Computed values

crystal; symmetry; system; theory; mean interatomic distance between scandium and its 4 nearest neighbouring atoms [Å]
orthorhombic AlScTe₃; Imm2, No. 44; (1+1) SL; HSE; 2.802